Simulation summary

Formula	Method	Voltage on the gate [V]	Capacitive equivalent oxide thickness (CET) [nm]
1% compressively strained Cl–Ge1Si2Ge2–H film with a sheet electron concentration of 1.5 × 10¹³ cm⁻²	LDA (rigid bands)	-0.00279	1.63